DFT results

DFT (r2SCAN) run on K3Pu2TiS6 [C2/m] finished: distance to the convex hull = 39 meV per atom, cohesive energy of the solid = 4.45 eV/atom, calculated density = 4.62 g cm⁻³, ΔH_f (incl. SOC) = -1.819 eV/atom